First-principles data

Formula, Space group, Method, Lowest Γ-point phonon frequency excluding acoustic modes (imaginary reported as negative) [1/cm]
monoclinic Ca4TaNbN6, C2, PET-OMat-S (machine-learned potential), 54.87